DFT results

crystal, space group, case, functional, remark, result, experiment
Pd6Sb2Se, No. 189, -, DFT-r2SCAN, -, Pd–Sb nearest-neighbor distance 2.64 angstrom; Pd–Se nearest-neighbor distance 2.66 angstrom, -
CsErMnCl6, No. 149, -, r2SCAN+U+rVV10, -, depth of the other spin channel's band edge below the valence band maximum 1.05 eV; opposite-spin CBM relative to the overall CBM 0.11 eV, -
SnSi3O8, P-4, -, DFT-HSE06, -, crystal density 2.753 g/cm^3; avg. NN distance r_NN 1.642 angstrom; length of lattice vector a 5.065 angstrom; cell length c 7.782 angstrom; average of the 4 shortest interatomic distances from the Sn site 1.911 angstrom, -
Y3TiO6, No. 148, -, r2SCAN+U, -, atomic volume 14 Å^3/atom, -
rhombohedral MoS2 (0001)/hexagonal BeO (0001)A stack, -, -, r2SCAN+rVV10 with HSE06 band edges, -, valence band offset E_v(film) − E_v(substrate) 1.75 eV; conduction band offset E_c(film) − E_c(substrate) -6.44 eV, -
LaPdGe2Si, I4mm, -, DFT-r2SCAN, -, N(E) within ~0.2 eV of E_F 0.243 states/eV per atom, -
MgPd2Al5, No. 71, -, DFT-r2SCAN, -, 4d-projected local density of states at the Fermi level per eV per palladium atom 0.17; 3p-projected local density of states at the Fermi level per eV per aluminum atom 0.32, -
ferroelectric orthorhombic HfO2, -, Mg dopant on a Hf site adjacent to a Sr dopant on a Hf site (Mg_Hf–Sr_Hf), DFT-HSE06, the host may rearrange around Mg_Hf–Sr_Hf(0); the host may rearrange around Mg_Hf(0), binding energy of the complex (positive means attraction) for Mg_Hf[0] + Sr_Hf[0] → (Mg_Hf-Sr_Hf)[0] 1.86 eV, -
pyrochlore Hg2Ni2OF6, -, -, r2SCAN+U and HSE06, -, static dielectric constant ε_0 8, -
Hf4Ir3Cu, No. 139, "Mn dopant on an Ir site (Mn_Ir) (8-fold site), 1-in-12 replacement", DFT-PBEsol, doubtful, substitutional energy 1.2 eV, -
WSb2O6, P-1, "interstitial H, in the growth that favours it most", r2SCAN with HSE06 band edges, -, defect formation energy at the valence band maximum (q = +1) -1.32 eV; defect formation energy at the valence band maximum (q = 0) 1.11 eV, -
IrS4, No. 14, -, r2SCAN+rVV10, -, r.m.s. amplitude of vibration of iridium parallel to the a axis at 298 K 0.092 angstrom; u_rms(Ir) along b at 298 K 0.072 angstrom; u_rms of Ir along c at 298 K 0.073 angstrom; r.m.s. amplitude of vibration of sulfur parallel to the a axis at 298 K 0.097 angstrom; u_rms(S) along b at 298 K 0.085 angstrom; u_rms of S along c at 298 K 0.096 angstrom, -
Sr6CaSn(BO3)6, No. 148, -, DFT-r2SCAN, -, bulk modulus B_0 80 GPa, -
BaSrAg5Al5, Amm2, -, DFT-r2SCAN, -, real dielectric function ε_1(633 nm) -2.4; absorptive part ε_2 of the complex permittivity for 633 nm light 24, -
Tl2ZrBr5F, No. 107, -, r2SCAN+rVV10 shifted to the HSE06 gap, -, RI (long-wavelength limit) 2.08; optical permittivity ε_opt 4.31; index of refraction n for 589 nm light 2.16; optical anisotropy Δn in the long-wavelength limit 0.028; optical anisotropy Δn (589 nm) 0.033; Abbe value 17, -
Co2Cu2Ag3Al, No. 99, -, MACE-MPA-0 (machine-learned potential), -, bulk modulus B_0 118 GPa, -
Zr3C2Sb2, R-3m, -, DFT-r2SCAN, -, crystal density 6.52 g/cm^3; E_hull (compound itself excluded from the hull) 39 meV/atom; cohesive energy per atom 6.15 eV per atom; DOS at E_F 0.17 per eV per atom, -
ZnSnN2, No. 26, -, DFT-HSE06, -, "minimum direct CB1–CB2 splitting near the CBM (HSE06, up to 5 eV) 2.53 eV", -
chalcopyrite TlCuSe2, -, -, DFT-r2SCAN, -, 6s-projected local density of states at the Fermi level per eV per thallium atom 0.001; 6p-projected local density of states at the Fermi level per eV per thallium atom 0.001; 3d-projected local density of states at the Fermi level per eV per copper atom 0.038; 4p-projected local density of states at the Fermi level per eV per selenium atom 0.030, -
Heusler ScPd2Sn, Fm-3m, -, DFT-HSE06, -, N(E) within ~0.2 eV of E_F 0.356 states/eV per atom; Fermi velocity averaged over the Fermi surface 6.758 10⁵ m/s, -
Ba2NiFe10Sn2O22, P-3m1, -, r2SCAN+U, -, average Bader volume of Ba 23.0 Å^3; average Bader volume of Ni 8.3 Å^3; average Bader volume of Fe 8.2 Å^3; average Bader volume of Sn 9.9 Å^3; average Bader volume of O 12.8 Å^3, -
Li2(OH)At, No. 62, -, DFT-r2SCAN, -, hole effective mass along [001] 2.2 m0; effective mass of holes in the a direction 2.8 m0; effective hole mass parallel to b 3.1 m0, -
CeRh2O5, Pnma, -, DFT-r2SCAN, -, "n(O 2p) per atom summed over filled states 4.8; oxygen 2p band centre (filled states only, valence band top at zero) -4.37 eV", -
WSe2, No. 186, -, an optimally tuned hybrid with spin-orbit coupling, -, calculated band-gap energy 1.3 eV, "WSe2 (layer-type, P63/mmc): band gap = 1.2 eV"
NaAcMo2O8, I-4, -, DFT-r2SCAN, -, E_hull 0.0 meV/atom; cohesive energy per atom 5.86 eV per atom; crystal density 5.41 g/cm^3; ΔE_f with SOC -2.640 eV per atom, -
Pd6GaSb, P4/mmm, -, DFT-r2SCAN, -, n(Pd 4d) per atom summed over filled states 9.3; occupied Pd 4d band center relative to the Fermi level -2.75 eV; n(Ga 4s) per atom summed over filled states 1.3; occupied Ga 4s band center relative to the Fermi level -6.29 eV; n(Ga 4p) per atom summed over filled states 1.9; occupied Ga 4p band center relative to the Fermi level -3.82 eV, -
PdPtZn, No. 65, -, DFT-r2SCAN, -, interband imaginary permittivity ε″ at 0.5 eV 41; interband imaginary permittivity ε″ at 0.75 eV 23; interband imaginary permittivity ε″ at 1 eV 21; interband imaginary permittivity ε″ at 1.25 eV 20; interband imaginary permittivity ε″ at 1.5 eV 18; interband imaginary permittivity ε″ at 2 eV 15, -
film of hexagonal Ru (0001) on tetragonal BaWO4 (101), -, -, r2SCAN+rVV10, -, minimum interfacial distance 2.28 angstrom; interfacial dipole shift 3.07 eV, -
Zr3Cu4Si2, No. 189, -, DFT-r2SCAN, -, "CIELAB lightness L* 78; a* -1; CIE 1976 b* coordinate 0.00; CIE 1976 a,b chroma 1", -
pyrochlore Tb2Ti2O7, -, -, DFT-HSE06, 4f levels left out, calculated direct band gap 4.50 eV, -
InIrCl6, No. 5, -, r2SCAN+rVV10, -, "in-plane effective electron mass m*_e,∥ 4.1 m0; electron effective mass for density of states calculations 5.2 m0; effective conduction band density of states (300 K) 3e+20 cm^-3; energy offset of the second conduction band from the first 0.13 eV; hole effective mass 2.4 m0; in-plane hole effective mass m*_h,∥ 2.4 m0", -
Cs2ZrO3, No. 63, -, DFT-HSE06, -, calculated band-gap energy 5.4 eV, -